Formula	Space group	Method	Remark	Result	lab value
CuInGe2P4	P-3m1	r2SCAN+rVV10	-	D_calc 4.31 g/cm^3; energy above the lowest-energy combination of other phases 310 meV/atom; atomisation energy per atom 3.52 eV atom⁻¹; D(E_F) 0.48 per eV per atom	-
Nb2Fe3Ge	P6_3/mmc	r2SCAN+rVV10	-	D_calc 8.59 g/cm^3; energy above the lowest-energy combination of other phases 12 meV/atom; atomisation energy per atom 5.65 eV atom⁻¹; D(E_F) 0.84 per eV per atom	-
Si–Zn–B–O glass (14.3 at.% Si, 13.5 at.% Zn, 12 at.% B and 60.2 at.% O)	-	r2SCAN+rVV10	a learned potential made the glass	material density 3.063 g/cm^3; modulus of elasticity in tension 59.414 GPa; mean cation coordination number 3.795; average bond length d_avg 1.699 angstrom; formation energy -2.438 eV atom⁻¹	-
Sc2WN4	P-6m2	r2SCAN	-	D_calc 7.32 g/cm^3; atomisation energy per atom 6.11 eV atom⁻¹; D(E_F) 0.13 per eV per atom	-
Ac4Co3WO12	P21/c	r2SCAN+U	-	D_calc 9.02 g/cm^3; energy above the lowest-energy combination of other phases -8 meV/atom	-
MgAl2SiO6	C2/m	r2SCAN	-	D_calc 3.63 g/cm^3; energy above the lowest-energy combination of other phases 89 meV/atom; atomisation energy per atom 6.16 eV atom⁻¹	-
CuHg2BS4	I-4	r2SCAN	-	D_calc 6.52 g/cm^3; energy above the lowest-energy combination of other phases 34 meV/atom; atomisation energy per atom 3.16 eV atom⁻¹	-
Ir2PdMg3	Cmmm	r2SCAN	-	D_calc 10.42 g/cm^3; average nearest-neighbor distance ⟨d_NN⟩ 2.680 angstrom; cell length a 4.358 angstrom; lattice constant b 13.10 angstrom; c lattice constant 3.149 angstrom; ⟨d_NN⟩ (Mg site, 8-fold coordination) 2.690 angstrom	-
face-centered cubic Pt	-	PBEsol	-	D_calc 21.52 g/cm^3; average nearest-neighbor distance ⟨d_NN⟩ 2.771 angstrom; cell length a 3.919 angstrom; ⟨d_NN⟩ (Pt site, 12-fold coordination) 2.771 angstrom	density 21450 kg/m³ (cubic, 293 K), a = 3.931 Å (fcc, 293 K)
Na2HgGeS4	I-42m	r2SCAN	-	D_calc 3.69 g/cm^3; energy above the lowest-energy combination of other phases 53 meV/atom; atomisation energy per atom 3.05 eV atom⁻¹	-
LaInN2	I-42d	r2SCAN	-	D_calc 6.32 g/cm^3; energy above the lowest-energy combination of other phases 100 meV/atom; atomisation energy per atom 4.69 eV atom⁻¹	-
Y3RuO7	Amm2	r2SCAN	-	D_calc 5.68 g/cm^3; energy above the lowest-energy combination of other phases -6 meV/atom; atomisation energy per atom 6.55 eV atom⁻¹	-
Mg7Hg2	P-3m1	r2SCAN	-	D_calc 4.93 g/cm^3; energy above the lowest-energy combination of other phases 44 meV/atom; atomisation energy per atom 1.55 eV atom⁻¹; D(E_F) 0.38 per eV per atom	-
glassy CoFeB (atomic ratio Co:Fe:B = 40:26:34)	-	r2SCAN	a learned potential made the glass	material density 7.57 g/cm^3	-
NaYBr4	P2/c	r2SCAN	-	D_calc 3.67 g/cm^3; energy above the lowest-energy combination of other phases 13 meV/atom; atomisation energy per atom 3.78 eV atom⁻¹	-
Hf–Si–Zr–O glass (17 at.% Hf, 13.3 at.% Si, 3 at.% Zr and 66.7 at.% O)	-	r2SCAN+rVV10	a learned potential made the glass	material density 6.231 g/cm^3; modulus of elasticity in tension 111 GPa; mean cation coordination number 5.30; average bond length d_avg 1.966 angstrom; formation energy -3.38 eV atom⁻¹	-
AgCu2AsTe4	I-4	r2SCAN+rVV10	-	D_calc 6.16 g/cm^3; energy above the lowest-energy combination of other phases 51 meV/atom; atomisation energy per atom 3.07 eV atom⁻¹; D(E_F) 0.35 per eV per atom	-
CoGaRhS4	P4122	r2SCAN	-	D_calc 5.03 g/cm^3	-
NaCrSe2	R-3m	r2SCAN	-	D_calc 4.67 g/cm^3; energy above the lowest-energy combination of other phases -96 meV/atom; atomisation energy per atom 3.51 eV atom⁻¹	-
KAu11Ga20	P4mm	r2SCAN+rVV10	-	D_calc 9.81 g/cm^3; energy above the lowest-energy combination of other phases 20 meV/atom; atomisation energy per atom 3.45 eV atom⁻¹; D(E_F) 0.27 per eV per atom	-
TiMo	Pm-3m	r2SCAN	-	D_calc 7.62 g/cm^3; energy above the lowest-energy combination of other phases 115 meV/atom; atomisation energy per atom 5.16 eV atom⁻¹; D(E_F) 1.81 per eV per atom	-
LaSnF5	C2/c	r2SCAN	-	D_calc 3.93 g/cm^3	-
Na4SiTe4	P-43m	SCAN	-	D_calc 3.83 g/cm^3	-
La2FeAlO6	R-3	r2SCAN+U	-	D_calc 6.55 g/cm^3	-